A neutral vacant scandium site (12-fold site) in Sc₅Ga₂Te in Fmmm (32-atom supercell, referenced to the pure elements) was studied in HSE (remark: doubtful: it includes the strain energy of another functional's geometry), where its energy of formation equals 1.6 eV. A neutral vacant cadmium site in zinc-blende CdSe in F4̄3m (Cd-rich conditions) was studied in r²SCAN+rVV10, where its energy of formation equals 3.8 eV.